{"compound": "La2GaAl2", "space_group": "C2/m, no. 12", "method": "DFT (r2SCAN)", "remark": "metallic, and in good metals electrons carry most of the heat", "B/G": 1.64, "longitudinal elastic wave velocity (vl) [km s⁻¹]": 4.19, "transverse speed of sound [km s⁻¹]": 2.43, "average sound speed v_avg [km s⁻¹]": 2.70, "ΘD [K]": 270, "minimum lattice thermal conductivity κ_min [W m⁻¹ K⁻¹]": 0.57}
{"compound": "YMg2Co", "space_group": "P-1, no. 2", "method": "DFT (r2SCAN)", "remark": "metallic, and in good metals electrons carry most of the heat", "B/G": 2.59, "longitudinal elastic wave velocity (vl) [km s⁻¹]": 4.40, "transverse speed of sound [km s⁻¹]": 2.22, "average sound speed v_avg [km s⁻¹]": 2.49, "ΘD [K]": 267, "minimum lattice thermal conductivity κ_min [W m⁻¹ K⁻¹]": 0.64}
{"compound": "Li2PtF6", "space_group": "P42/mnm, no. 136", "method": "DFT (r2SCAN)", "B/G": 2.10, "longitudinal elastic wave velocity (vl) [km s⁻¹]": 4.11, "transverse speed of sound [km s⁻¹]": 2.22, "average sound speed v_avg [km s⁻¹]": 2.48, "ΘD [K]": 333, "minimum lattice thermal conductivity κ_min [W m⁻¹ K⁻¹]": 0.97}
{"compound": "La2CuAu2", "space_group": "C2/m, no. 12", "method": "DFT (r2SCAN)", "remark": "metallic, and in good metals electrons carry most of the heat", "B/G": 4.79, "longitudinal elastic wave velocity (vl) [km s⁻¹]": 2.87, "transverse speed of sound [km s⁻¹]": 1.16, "average sound speed v_avg [km s⁻¹]": 1.31, "ΘD [K]": 134, "minimum lattice thermal conductivity κ_min [W m⁻¹ K⁻¹]": 0.34}
{"compound": "Mg2AlSi2", "space_group": "P4/mbm, no. 127", "method": "DFT (r2SCAN)", "remark": "metallic, and in good metals electrons carry most of the heat", "B/G": 2.64, "longitudinal elastic wave velocity (vl) [km s⁻¹]": 6.76, "transverse speed of sound [km s⁻¹]": 3.39, "average sound speed v_avg [km s⁻¹]": 3.80, "ΘD [K]": 434, "minimum lattice thermal conductivity κ_min [W m⁻¹ K⁻¹]": 1.1}
{"compound": "V6PdGa", "space_group": "Pm-3, no. 200", "method": "DFT (r2SCAN)", "remark": "metallic, and in good metals electrons carry most of the heat", "B/G": 1.86, "longitudinal elastic wave velocity (vl) [km s⁻¹]": 6.09, "transverse speed of sound [km s⁻¹]": 3.41, "average sound speed v_avg [km s⁻¹]": 3.79, "ΘD [K]": 471, "minimum lattice thermal conductivity κ_min [W m⁻¹ K⁻¹]": 1.2}
{"compound": "hexagonal ZnIn2S4", "space_group": "P-3m1, no. 164", "method": "r²SCAN+rVV10", "B/G": 2.39, "longitudinal elastic wave velocity (vl) [km s⁻¹]": 3.75, "transverse speed of sound [km s⁻¹]": 1.94, "average sound speed v_avg [km s⁻¹]": 2.17, "ΘD [K]": 227, "minimum lattice thermal conductivity κ_min [W m⁻¹ K⁻¹]": 0.52}
{"compound": "ZnInSnS4", "space_group": "Imma, no. 74", "method": "DFT (r2SCAN)", "remark": "metallic, and in good metals electrons carry most of the heat", "B/G": 2.70, "longitudinal elastic wave velocity (vl) [km s⁻¹]": 4.83, "transverse speed of sound [km s⁻¹]": 2.41, "average sound speed v_avg [km s⁻¹]": 2.70, "ΘD [K]": 287, "minimum lattice thermal conductivity κ_min [W m⁻¹ K⁻¹]": 0.68}
{"compound": "ZrTi2O6", "space_group": "Cm", "method": "DFT (r2SCAN)", "B/G": 2.68, "longitudinal elastic wave velocity (vl) [km s⁻¹]": 7.66, "transverse speed of sound [km s⁻¹]": 3.82, "average sound speed v_avg [km s⁻¹]": 4.29, "ΘD [K]": 565, "minimum lattice thermal conductivity κ_min [W m⁻¹ K⁻¹]": 1.7}
{"compound": "SmCu3Fe4O12", "space_group": "Im-3, no. 204", "method": "r²SCAN+U", "B/G": 2.03, "longitudinal elastic wave velocity (vl) [km s⁻¹]": 7.48, "transverse speed of sound [km s⁻¹]": 4.08, "average sound speed v_avg [km s⁻¹]": 4.55, "ΘD [K]": 628, "minimum lattice thermal conductivity κ_min [W m⁻¹ K⁻¹]": 1.9}
{"compound": "Rb2BiWO4(PO4)", "space_group": "Ibca, no. 73", "method": "DFT (r2SCAN)", "B/G": 2.57, "longitudinal elastic wave velocity (vl) [km s⁻¹]": 3.83, "transverse speed of sound [km s⁻¹]": 1.94, "average sound speed v_avg [km s⁻¹]": 2.17, "ΘD [K]": 249, "minimum lattice thermal conductivity κ_min [W m⁻¹ K⁻¹]": 0.64}
{"compound": "TaNb2Mn8Al", "space_group": "P3m1, no. 156", "method": "DFT (r2SCAN)", "remark": "metallic, and in good metals electrons carry most of the heat", "B/G": 1.05, "longitudinal elastic wave velocity (vl) [km s⁻¹]": 5.23, "transverse speed of sound [km s⁻¹]": 3.38, "average sound speed v_avg [km s⁻¹]": 3.71, "ΘD [K]": 457, "minimum lattice thermal conductivity κ_min [W m⁻¹ K⁻¹]": 1.1}